Calculated properties

Task: estimate the DFT-r2SCAN result for Sr₃Ga₃N₅ (space group P-1).
Answer: heat of formation -0.77 eV per atom

Task: estimate the DFT-r2SCAN result for Ba₄Pd₂Au (space group I-42d).
Answer: shear modulus of elasticity 10.4 GPa, elastic modulus (E) 27.4 GPa, Poisson's ratio (μ) 0.33, crystallographic density D_x 6.57 g/cm³, inverse volume compressibility 26.1 GPa and universal anisotropy index A^U 0.91